DFT results

Calculations on Cu₂HfS₄Zn [Pmn2₁] with PET-OMat-S+D3(BJ) (machine-learned potential) yield a bulk modulus B of 81 GPa.

With PET-OMAD-S (machine-learned potential), we obtain for InAl5As6 [C222] a bulk modulus B of 65 GPa.

Calculations on Au₂BiTe [R3̄m] with r2SCAN+rVV10 yield a bulk modulus B of 89 GPa.

With MACE-MPA-0 (machine-learned potential), we obtain for Sn6SiO8 [F-43m] a bulk modulus B of 25 GPa.

With r2SCAN meta-GGA, we obtain for Ti5NbC5 [C2/m] a bulk modulus B of 235 GPa.

Calculations on SrPd2Sn [R-3m] with r2SCAN meta-GGA yield a bulk modulus B of 61 GPa.

With r2SCAN+rVV10, we obtain for defect chalcopyrite Ga₂HgTe₄ a bulk modulus B of 34 GPa.

With r2SCAN+rVV10, we obtain for Au2In2Se3S [C2] a bulk modulus B of 31 GPa.

With r2SCAN meta-GGA, we obtain for InNd₂Rh₂ [P4/mbm] a bulk modulus B of 94 GPa.

Calculations on La2Mg4IrAg [Amm2] with r2SCAN meta-GGA yield a bulk modulus B of 56 GPa.

With r2SCAN meta-GGA, we obtain for PdPt₇ [Fm3̄m] a bulk modulus B of 254 GPa.

With r2SCAN+rVV10, we obtain for Ag₃GaIn₂Se₆ [C2] a bulk modulus B of 55 GPa.